r2SCAN run on YNb4TcRu4 [P4/m] finished: logarithmic mean energy of the phonons that couple in r2SCAN = 15.1 meV, London penetration depth without defects = 71 nm, coherence length without defects in r2SCAN = 53 nm, spread of the superconducting gap over the Fermi surface in r2SCAN = 50 %, product of λ and the phonons' mean square energy in r2SCAN = 219 meV²
r2SCAN run on cubic BaRhH8 [Fm-3m, cubic] finished: logarithmic mean energy of the phonons that couple in r2SCAN = 41.3 meV, London penetration depth without defects in r2SCAN = 76 nm, coherence length without defects in r2SCAN = 7 nm, spread of the superconducting gap over the Fermi surface in r2SCAN = 23 %, product of λ and the phonons' mean square energy in r2SCAN = 11954 meV²
r2SCAN run on HfNbSi [Pnma] finished: logarithmic mean energy of the phonons that couple in r2SCAN = 20.5 meV, product of λ and the phonons' mean square energy in r2SCAN = 213 meV²
r2SCAN run on tetragonal Mg2IrH3 [P4/mmm, tetragonal] finished: logarithmic mean energy of the phonons that couple in r2SCAN = 29.9 meV, product of λ and the phonons' mean square energy in r2SCAN = 684 meV²
r2SCAN run on potarite (PdHg) [P4/mmm, tetragonal] finished: logarithmic mean energy of the phonons that couple in r2SCAN = 9.5 meV, product of λ and the phonons' mean square energy in r2SCAN = 20 meV²
r2SCAN run on orthorhombic LiTiNbN3 [Imm2, orthorhombic] finished: logarithmic mean energy of the phonons that couple in r2SCAN = 29.3 meV, London penetration depth without defects in r2SCAN = 63 nm, coherence length without defects in r2SCAN = 27 nm, spread of the superconducting gap over the Fermi surface in r2SCAN = 84 %, product of λ and the phonons' mean square energy in r2SCAN = 1300 meV², depairing current density without defects = 96 MA/cm²
r2SCAN run on ScMgPd [P-62m] finished: logarithmic mean energy of the phonons that couple in r2SCAN = 9.3 meV, London penetration depth without defects in r2SCAN = 79 nm, coherence length without defects in r2SCAN = 112 nm, spread of the superconducting gap over the Fermi surface in r2SCAN = 31 %, product of λ and the phonons' mean square energy in r2SCAN = 135 meV²
r2SCAN run on BaCd2 [Imma] finished: logarithmic mean energy of the phonons that couple in r2SCAN = 5.4 meV, London penetration depth without defects in r2SCAN = 86 nm, coherence length without defects in r2SCAN = 767 nm, product of λ and the phonons' mean square energy = 26 meV²